Calculations on LuPtSn (No. 216) with r2SCAN, from the optical spectrum yield a plasma energy of the free electrons of 4.45 eV.